Compound; Space group; System; Functional; Average lattice thermal conductivity at room temperature from the Boltzmann transport equation with r2SCAN [W/m·K]; Lattice contribution to the thermal conductivity along the least conducting axis at room temperature, calculated by solving the BTE with the r²SCAN functional [W/m·K]; Lattice thermal conductivity anisotropy ratio κ_max/κ_min at room temperature (BTE, r2SCAN); Mean fractional phonon linewidth at room temperature from r²SCAN Boltzmann transport calculations [%]; off-diagonal fraction κOD/κL at room temperature (BTE, r2SCAN) [%]
AlTe (aluminium monotelluride); P6_3/mmc; temperature: 300; Boltzmann equation in r2SCAN+rVV10; 16.90; 1.78; 13.75; 0.51; 0.31